compound  symmetry  functional  estimated energy separation from the Ce³⁺ 5d state to the conduction band minimum [eV]
LiBaGaAl2N4  P42/m  r²SCAN+U, at the ground state's structure  0.47
gadolinium aluminum garnet (Gd₃Al₅O₁₂)  -  r²SCAN+U, at the ground state's structure  0.35
orthorhombic Ca1 Lu1 O4 Y1  Pnma  r²SCAN+U, at the ground state's structure  0.49
orthorhombic Gd2 O7 Si2  Pnma  PBEsol, at the ground state's structure  0.52